According to r2SCAN meta-GGA, HfNiCuAl (F-43m, No. 216) has a 3p-projected electron count per Al site in the occupied bands of 2.7 and an occupied Al 3p band centre relative to E_F of -3.30 eV.